[PBEsol+DMFT] VWC₂ [#123]: electronic heat capacity coefficient = 5.928 mJ/(mol K²)
[r2SCAN+rVV10] amorphous Ta₁₉.₃Si₁₀.₈O₆₉.₉ (remark: a learned potential made the glass): S_vib(300 K) = 2.23 k_B per atom, zero-point energy (ZPE) = 82.5 meV atom⁻¹
[r2SCAN meta-GGA] amorphous CoZrSiB (atomic ratio Co:Zr:Si:B = 56:15:16:13) (remark: a learned potential made the glass): S_vib(300 K) = 3.08 k_B per atom, zero-point energy (ZPE) = 47.6 meV atom⁻¹
[r2SCAN meta-GGA] strontium peroxide (SrO₂) [#139]: vibrational entropy at 50 K = 7.8 J/(mol K), vibrational entropy at 100 K = 27.6 J/(mol K), vibrational entropy at 200 K = 62.1 J/(mol K), vibrational entropy at 298 K = 86.4 J/(mol K), vibrational entropy at 600 K = 133.8 J/(mol K), vibrational entropy at 1000 K = 170.7 J/(mol K) [lab value: standard entropy 59 J/(mol K) (298 K)]
[r2SCAN meta-GGA] BaAu₁₁ [#141]: energy above the hull (EAH) = 15 meV atom⁻¹, cohesive energy E_c = 3.54 eV atom⁻¹, D(E_F) = 0.29 per eV per atom, bare electronic specific heat coefficient γ = 8.3 mJ/(mol K²), crystallographic density D_x = 15.79 g/cm3, SOC-corrected formation energy = -0.231 eV atom⁻¹
[PBEsol+DMFT] PdAuO2 [P2/m]: electronic heat capacity coefficient = 2.848 mJ/(mol K²)
[r2SCAN meta-GGA] TiV2Pt [P42/mmc]: energy above the hull (EAH) = 16 meV atom⁻¹, cohesive energy E_c = 5.49 eV atom⁻¹, D(E_F) = 0.73 per eV per atom, bare electronic specific heat coefficient γ = 6.84 mJ/(mol K²), crystallographic density D_x = 9.95 g/cm3, SOC-corrected formation energy = -0.573 eV atom⁻¹
[r2SCAN meta-GGA] KSmF₄ [#62]: C_V at 50 K = 24.0 J/(mol K), C_V at 100 K = 68.4 J/(mol K), C_V at 200 K = 116.4 J/(mol K), C_V at 298 K = 132.6 J/(mol K), C_V at 600 K = 145.2 J/(mol K), C_V at 1000 K = 148.2 J/(mol K)